According to AM05, Mg3Al2Si3O12 (Ia-3d) has a G$_{iso}$ of 86.1 GPa, an effective isotropic Young modulus Y of 219 GPa, a ν$_{iso}$ of 0.273, a second-order elastic constant C$_{11}$ of 278 GPa, a second-order elastic constant C$_{12}$ of 103 GPa and a second-order elastic constant C$_{13}$ of 103 GPa. When Mg3Al2Si3O12 (Ia-3d) is measured, the shear modulus is 92 GPa (pyrope garnet), the Poisson's ratio is 0.27 (pyrope, 298 K), the C11 is 295 GPa (pyrope, garnet, single crystal, 298 K) and the C12 is 117 GPa (pyrope, garnet, single crystal, 298 K).
According to r²SCAN with HSE06 band edges, Zr on Sc's site in Sc2Se2S (C2/m) (site 4g at 0 0.34 0, in the growth that favours it most) has a formation energy with the Fermi level at midgap of -0.37 eV.
According to DFT-r2SCAN, a N–F defect pair (N$_{O}$–F$_{O}$) in sinoite (Si$_2$N$_2$O) has a complex binding energy for F$_{O}^{•}$ + N$_{O}^{×}$ ⇌ (F$_{O}$–N$_{O}$)$^{•}$ (energy cost of separating the pair) of 0.02 eV and a complex binding energy for F$_{O}^{•}$ + N$_{O}$′ ⇌ (F$_{O}$–N$_{O}$)$^{×}$ (energy cost of separating the pair) of 0.68 eV.
At the r²SCAN+rVV10 level, a Tc(0001)/NdBO$_3$(011) stack shows a minimum distance across the interface d$_{min}$ of 2.37 Å and a dipole-induced potential shift at the interface of 1.97 eV.
At the DFT-r2SCAN level, Tl$_2$Cu$_2$CrSe$_4$ (C2/m) shows an occupied Cr 3d band centre relative to E$_F$ of -2.15 eV, a Se 4p electron count per atom (filled states) of 4.7 and an occupied Se 4p band centre relative to E$_F$ of -2.94 eV.
At the DFT-r2SCAN level, Nb$_2$WGa$_2$ (P4/mbm) shows a Nb 4d contribution to N(E$_F$) in states per eV per Nb atom of 0.45, a W 5d contribution to N(E$_F$) in states per eV per W atom of 0.47, a Ga 4s contribution to N(E$_F$) in states per eV per Ga atom of 0.003 and a Ga 4p contribution to N(E$_F$) in states per eV per Ga atom of 0.058.
At the rev-vdW-DF2 level, a Ta atom occupying a Ti lattice site (Ta$_{Ti}$) in TiPtCu$_4$ (F-43m) (substitution level 1/4) shows an electronic density of states near the Fermi level (within about 0.4 eV) of 0.480 states/eV per atom.
According to DFT-r2SCAN, CaFe2O4-type SrY$_2$O$_4$ has an average sound velocity v$_m$ of 3.96 km/s, a max. P-wave velocity V$_P$ over all directions of 7.24 km/s, a slowest speed of sound in any crystal direction of 3.34 km/s, an acoustic impedance Z (polycrystal) of 33.7 MRayl and a κ$_{min}$ (Cahill, 300 K) of 1.07 W/(m·K).
According to HSEsol, Li$_2$GeTe$_3$ (Cmc2$_1$) has an atomic volume of 29.6 A^3/atom.
At the DFT-r2SCAN level, antiperovskite Sr$_3$SbN (Pm-3m) shows a ΔH$_f$ of -1.13 eV per atom.
At the DFT-r2SCAN level, CaZnGa (P63/mmc) shows a shortest Zn–Ga distance of 2.57 Å and a shortest Ca–Zn distance of 3.17 Å.
According to DFT-r2SCAN, Sr2Au6ZnSi (R-3m) has a bandwidth of hyperbolic dispersion of 0.00 eV and an average interband ε₂ between 800 and 2500 nm of 30.
At the DFT-HSE06 level, Ag(BF$_4$)$_2$ (C2/m) shows an ion-clamped dielectric constant of 2.29, a refractive index (RI) of 1.51, a birefringence magnitude of 0.220, a sub-bandgap reflectance of 0.042 and an optical polarizability of 8.79 Å³ per formula unit.
At the r²SCAN + SOC level, electrons in CaBi2B4O10 (P-1) shows a Seebeck coefficient at 600 K and a carrier concentration of 1e+18 cm⁻³ of -706 μV/K, a Seebeck coefficient at 600 K and a carrier concentration of 1e+19 cm⁻³ of -508 μV/K, a Seebeck coefficient at 600 K and a carrier concentration of 1e+20 cm⁻³ of -309 μV/K and a Seebeck coefficient at 600 K and a carrier concentration of 1e+21 cm⁻³ of -106 μV/K.
According to DFT-r2SCAN, SrPbF4 (R-3m) has an atomic volume of 16.8 A^3/atom.
At the r²SCAN+rVV10 level, non-crystalline HfAlZrO$_x$N$_y$ (Hf:Al:Zr = 77:15:8, O:N = 58:42) (remark: a learned potential made the glass) shows a k$_{min}$(300 K) in the Cahill-Pohl model of 0.96 W/(m·K), a high-temperature minimum thermal conductivity (Cahill model) of 1.1 W/(m·K), a compressional wave velocity of 5.13 km/s and a transverse speed of sound of 2.62 km/s.